Computed values

Compound & Symmetry & Functional & Entropy at 298.15 K [J/(mol K)] \\
\hline
PbSn2S3 & P-3m1 & GGA-PBEsol & 258.84 \\